DFT results

At the r2SCAN level, PbMg4SeTe4 in I4/mmm shows a cell volume V (Z = 2) of 540.2 Å³ and a volume per atom of 27.01 Å³. At the r2SCAN+D4 level, GaBrCl in C2/m shows a cell volume V of 355.4 Å³ and a number of atoms in the cell of 12. According to MACE-MPA-0 (machine-learned potential), CuAlTi2O6 in R3 has a cell volume V (hexagonal axes) of 303.6 Å³, a number of atoms in the cell of 30 and a volume per atom of 10.12 Å³. According to r2SCAN, MnIrAs in F-43m has a cell volume V (12 atoms) of 199.4 Å³. According to GFN1-xTB (tight binding), WMoS2Se2 in P-6m2 (remark: doubtful: it relaxed to a cell whose proportions differ from the given one's by over 8%) has a cell volume V of 109.0 Å³ and a number of formula units Z of 1. At the EAM (force field) level, Zr7TiCo2Ag6 in I4mm shows a cell volume V of 606.4 Å³ and a number of formula units Z of 2. At the MACE-MPA-0 (machine-learned potential) level, LaYTi2O6 in P4/mmm shows a cell volume V of 121.2 Å³ and a number of formula units Z of 1. According to HSE06, barium hexafluorogermanate (BaGeF6) in R-3m has a cell volume V (hexagonal axes, Z = 3) of 337.8 Å³ and a volume per atom of 14.08 Å³. According to r2SCAN, Mg3LiAg2 in P4/mmm has a cell volume V (6 atoms) of 110.3 Å³. According to r2SCAN, La4Zn2NbVO12 in P-1 has a cell volume V of 253.8 Å³, a number of atoms in the cell of 20 and a volume per atom of 12.69 Å³. According to LDA, In2SeS in P-6m2 has a cell volume V of 211.5 Å³ and a number of formula units Z of 2. At the GFN1-xTB (tight binding) level, GaAl5P5As in Cm shows a cell volume V of 518.5 Å³ and a number of atoms in the cell of 24. At the r2SCAN level, Y5Sc4Ga4 in I4/m shows a cell volume V (Z = 2) of 639.6 Å³. According to MACE-MPA-0 (machine-learned potential), TiVCN in P3m1 has a cell volume V of 36.89 Å³ and a number of atoms in the cell of 4. According to Stillinger-Weber (force field), CdHgS2 in P3m1 has a cell volume V of 99.96 Å³ and a number of formula units Z of 1. According to PET-OMat-S (machine-learned potential), Cs2SnBr2I4 in Imm2 has a cell volume V of 834.3 Å³ and a number of formula units Z of 2. According to r2SCAN, SrInAl in Ima2 has a cell volume V (Z = 4) of 329.2 Å³ and a volume per atom of 27.43 Å³. According to PBE, YRe2SiC in Cmcm has a cell volume V of 313.4 Å³ and a number of atoms in the cell of 20. At the r2SCAN level, TaCo4Al3 in I4/mmm shows a cell volume V (Z = 2) of 195.2 Å³. At the PBE+D3 level, BiSbSeTe2 in Cm shows a cell volume V of 322.7 Å³, a number of atoms in the cell of 10 and a volume per atom of 32.27 Å³. According to PBE, InAl3O6 in R32 has a cell volume V (hexagonal axes) of 588.0 Å³, a number of formula units Z of 6 and a volume per atom of 9.800 Å³. According to PET-OMat-S (machine-learned potential), θ-TaN in P-6m2 has a cell volume V (Z = 1) of 21.92 Å³ and a volume per atom of 10.96 Å³. According to PBEsol, TiTaSi4 in P2/c has a cell volume V (Z = 2) of 169.1 Å³ and a volume per atom of 14.09 Å³. According to r2SCAN+U, Rb2InPuCl6 in P21/c has a cell volume V of 686.0 Å³ and a number of formula units Z of 2.